Computed values

When VMoCo4 (C2/m) is calculated with PBE+D2 (remark: another spin order may be lower), the net moment is 3.11 μB/formula unit.